Computed values

## CdTe (110) deposited on AgInTe₂ (110)
r²SCAN+rVV10 results
interface separation work (W_sep): 0.74 J m⁻²
minimum atom–atom separation across the interface: 2.76 angstrom
interface dipole energy: -0.09 eV